Calculated properties

1. tetragonal CeC2 (space group No. 139): revPBE+D3 magnetic moment 0.00 μB per formula unit
2. PbGe2O6 (space group No. 162): DFT (PBEsol) total spin moment per formula unit 0.00 μB
3. FeGe(OH)6 (space group No. 1): LAK magnetic moment 2.00 μB per formula unit
4. Al2GeTe (space group No. 122): HSEsol total spin moment 0.00 μB per formula unit